{"formula": "PdTi", "sg": "P4/mmm", "xc": "AM05", "volume of the conventional unit cell [Å³]": 29.85, "number of formula units Z": 1, "volume per atom [Å³]": 14.93}